First-principles data

With r²SCAN, we obtain for rhombohedral LaY₃O₆ in R3 an energy of formation of -3.77 eV per atom.